DFT results

Formula; Symmetry; System; Theory; Remark; Result
monoclinic FeMgF₅; P2₁/c, monoclinic; 300 K; r²SCAN+U; -; "phononic part of the thermal conductivity for heat flow along the crystallographic a axis 2.4 W m-1 K-1; lattice thermal conductivity along the b axis 2.6 W m-1 K-1; c-axis lattice thermal conductivity 2.0 W m-1 K-1"
tetragonal Al₂CuAsSe₂; I4̄m2, tetragonal; 300 K; DFT-r2SCAN; -; "phonon thermal conductivity 8.3 W m-1 K-1; lattice thermal conductivity without isotope scattering 8.4 W m-1 K-1; lattice thermal conductivity at a grain size of 100 nm 4.2 W m-1 K-1; lattice thermal diffusivity (D_lat) 4.8 mm²/s; heat capacity at constant volume (C_v) 1.71 MJ/(m³ K); heat-capacity-weighted anharmonic linewidth (% of frequency) 1.4"
TiTa2O6; P42/mnm; at 300 K; r²SCAN+U; -; "phonon thermal conductivity 7.5 W m-1 K-1; lattice thermal conductivity without isotope scattering 7.5 W m-1 K-1; lattice thermal conductivity at a grain size of 100 nm 5.3 W m-1 K-1; lattice thermal diffusivity (D_lat) 2.7 mm²/s; heat capacity at constant volume (C_v) 2.72 MJ/(m³ K); heat-capacity-weighted anharmonic linewidth (% of frequency) 2.2"
orthorhombic GaRbH₂; Pnma, orthorhombic; 300 K; DFT-r2SCAN; -; "phononic part of the thermal conductivity for heat flow along the crystallographic a axis 0.79 W m-1 K-1; lattice thermal conductivity along the b axis 2.9 W m-1 K-1; c-axis lattice thermal conductivity 1.1 W m-1 K-1"
rhombohedral SnInTe; R3̄m, rhombohedral; 600 K; r²SCAN+rVV10; -; "phonon thermal conductivity 1.9 W m-1 K-1; lattice thermal conductivity without isotope scattering 1.9 W m-1 K-1; lattice thermal conductivity at a grain size of 100 nm 1.3 W m-1 K-1; lattice thermal diffusivity (D_lat) 1.7 mm²/s; heat capacity at constant volume (C_v) 1.15 MJ/(m³ K); heat-capacity-weighted anharmonic linewidth (% of frequency) 3.1"
Ba2Ca2BiAsO; I4mm; at 300 K; r²SCAN+rVV10; -; "phonon thermal conductivity 2.8 W m-1 K-1; lattice thermal conductivity without isotope scattering 2.8 W m-1 K-1; lattice thermal conductivity at a grain size of 100 nm 1.8 W m-1 K-1; lattice thermal diffusivity (D_lat) 2.0 mm²/s; heat capacity at constant volume (C_v) 1.36 MJ/(m³ K); heat-capacity-weighted anharmonic linewidth (% of frequency) 2.6"
kalininite (Cr₂ZnS₄); -; 600 K; DFT-r2SCAN; -; "phonon thermal conductivity 10 W m-1 K-1; lattice thermal conductivity without isotope scattering 10 W m-1 K-1; lattice thermal conductivity at a grain size of 100 nm 5.3 W m-1 K-1; lattice thermal diffusivity (D_lat) 4.4 mm²/s; heat capacity at constant volume (C_v) 2.24 MJ/(m³ K); heat-capacity-weighted anharmonic linewidth (% of frequency) 1.4"
CuZn2AlS4; I-42m; at 300 K; DFT-r2SCAN; -; "phonon thermal conductivity 12 W m-1 K-1; lattice thermal conductivity without isotope scattering 12 W m-1 K-1; lattice thermal conductivity at a grain size of 100 nm 4.0 W m-1 K-1; lattice thermal diffusivity (D_lat) 6.4 mm²/s; heat capacity at constant volume (C_v) 1.93 MJ/(m³ K); heat-capacity-weighted anharmonic linewidth (% of frequency) 2.4"
monoclinic BiSrF₇; P2₁/m, monoclinic; 300 K; DFT-r2SCAN; -; "phononic part of the thermal conductivity for heat flow along the crystallographic a axis 0.76 W m-1 K-1; lattice thermal conductivity along the b axis 0.79 W m-1 K-1; c-axis lattice thermal conductivity 0.94 W m-1 K-1"
low-BaSi₂O₅; -; 600 K; DFT-r2SCAN; -; "phononic part of the thermal conductivity for heat flow along the crystallographic a axis 0.95 W m-1 K-1; lattice thermal conductivity along the b axis 1.9 W m-1 K-1; c-axis lattice thermal conductivity 1.9 W m-1 K-1"
BaAl2S4; P4/nbm; at 600 K; r²SCAN+rVV10; -; "phononic part of the thermal conductivity for heat flow along the crystallographic a axis 1.4 W m-1 K-1; lattice thermal conductivity along the b axis 1.4 W m-1 K-1; c-axis lattice thermal conductivity 5.6 W m-1 K-1"
CaMnSbO6; P-31c; at 600 K; r²SCAN+U; "metallic, and in good metals electrons carry most of the heat; the lattice part leaves out scattering by electrons, so may be too high"; "phonon thermal conductivity 2.4 W m-1 K-1; lattice thermal conductivity without isotope scattering 2.4 W m-1 K-1; lattice thermal conductivity at a grain size of 100 nm 2.1 W m-1 K-1; lattice thermal diffusivity (D_lat) 0.80 mm²/s; heat capacity at constant volume (C_v) 3.07 MJ/(m³ K); heat-capacity-weighted anharmonic linewidth (% of frequency) 3.9"
monoclinic RhSrBaO₃; C2/m, monoclinic; 600 K; DFT-r2SCAN; "metallic, and in good metals electrons carry most of the heat; the lattice part leaves out scattering by electrons, so may be too high"; "phonon thermal conductivity 2.6 W m-1 K-1; lattice thermal conductivity without isotope scattering 2.6 W m-1 K-1; lattice thermal conductivity at a grain size of 100 nm 2.1 W m-1 K-1; lattice thermal diffusivity (D_lat) 1.0 mm²/s; heat capacity at constant volume (C_v) 2.47 MJ/(m³ K); heat-capacity-weighted anharmonic linewidth (% of frequency) 5.2"
MgP2; P43212; at 300 K; DFT-r2SCAN; -; "phonon thermal conductivity 11 W m-1 K-1; lattice thermal conductivity without isotope scattering 11 W m-1 K-1; lattice thermal conductivity at a grain size of 100 nm 4.9 W m-1 K-1; lattice thermal diffusivity (D_lat) 7.1 mm²/s; heat capacity at constant volume (C_v) 1.53 MJ/(m³ K); heat-capacity-weighted anharmonic linewidth (% of frequency) 0.91"
orthorhombic InBiBa₂S₅; Cmc2₁, orthorhombic; 600 K; r²SCAN+rVV10; -; "phononic part of the thermal conductivity for heat flow along the crystallographic a axis 1.4 W m-1 K-1; lattice thermal conductivity along the b axis 0.60 W m-1 K-1; c-axis lattice thermal conductivity 0.65 W m-1 K-1"
YTiO3; Cc; at 600 K; r²SCAN+U; -; "phononic part of the thermal conductivity for heat flow along the crystallographic a axis 2.6 W m-1 K-1; lattice thermal conductivity along the b axis 2.4 W m-1 K-1; c-axis lattice thermal conductivity 3.6 W m-1 K-1"